HSE06 hybrid DFT predicts that Bi on Si's site in amorphous Si3N4 (mean over sites) (remark: this method missed its lab check in oxides; a learned potential made the glass; only 1 of 6 sites gave a value) has an ε_vert(-1→-2) − E_VBM of 4.77 eV and an EC − Et, vertical transition -1 → -2 of -0.33 eV.